Simulation summary

r²SCAN predicts that Mn5Nb2Ti3 (R-3m) has a density ρ of 7.34 g/cc, a cohesive energy of 4.38 eV/atom and a density of states at the Fermi level of 0.70 per eV per atom.

r²SCAN gives IrCo5 (Amm2) a density ρ of 11.8 g/cc.

r²SCAN gives BeCd2MgTe4 (Pm) a density ρ of 5.069 g/cc, an avg. NN distance rNN of 2.646 angstrom, an a-axis length of 7.320 angstrom, a b-axis length of 4.421 angstrom, a lattice parameter c of 7.779 angstrom and a conventional-cell β of 90.00 °.

r²SCAN gives PdAlO2 (R-3m) a density ρ of 6.63 g/cc, an energy relative to competing phases of -11 meV per atom, a cohesive energy of 5.57 eV/atom and a density of states at the Fermi level of 0.11 per eV per atom.

r²SCAN predicts that MoLiRbO4 (Cc) has a density ρ of 3.25 g/cc, an energy relative to competing phases of -13 meV per atom and a cohesive energy of 5.07 eV/atom.

r2SCAN+U gives Ti3Ni3Li4Sb2O16 (C2) a density ρ of 4.63 g/cc and an energy relative to competing phases of 14 meV per atom.

r²SCAN predicts that Nb2O3 (P4/m) has a density ρ of 6.41 g/cc, an energy relative to competing phases of 87 meV per atom, a cohesive energy of 6.78 eV/atom and a density of states at the Fermi level of 0.28 per eV per atom.

r²SCAN predicts that ScSi3N5 (I4/m) has a density ρ of 3.15 g/cc and a cohesive energy of 6.07 eV/atom.

r2SCAN+rVV10 predicts that CuC2N3 (Cmcm) has a density ρ of 2.83 g/cc.

r²SCAN gives AlCu2LaSe4 (P3121) a density ρ of 5.44 g/cc, an energy relative to competing phases of 50 meV per atom and a cohesive energy of 4.28 eV/atom.

r2SCAN+rVV10 predicts that a-Si0.74Mg0.18La0.08O1.145N0.423 (remark: a learned potential made the glass) has a density ρ of 3.11 g/cc.

vdW-DF-cx predicts that alpha-Hg (R-3m) has a density ρ of 13.74 g/cc and a density of states at the Fermi level of 0.307 per eV per atom. In experiments on it, the density is 14.193 g/cm³ (solid, 234.35 K).

r²SCAN gives Zn3Au2Sr (P6/mmm) a density ρ of 9.65 g/cc, an energy relative to competing phases of 31 meV per atom, a cohesive energy of 2.63 eV/atom and a density of states at the Fermi level of 0.41 per eV per atom.

r²SCAN gives Cu4Si (Imma) a density ρ of 8.01 g/cc. Experimentally, Cu4Si (phase not stated) has a density of 7.53 g/cm³.

r2SCAN+D3(BJ) predicts that Sn4O4TeS3 (I4mm) has a density ρ of 6.209 g/cc, an avg. NN distance rNN of 2.402 angstrom, an a-axis length of 5.010 angstrom, a lattice parameter c of 16.25 angstrom and an average distance from the Sn site to its 4 nearest neighbors of 2.165 angstrom.

r²SCAN predicts that CaAl2Si2-type Mg2BaAs2 has a density ρ of 4.13 g/cc, an energy relative to competing phases of -123 meV per atom and a cohesive energy of 3.39 eV/atom.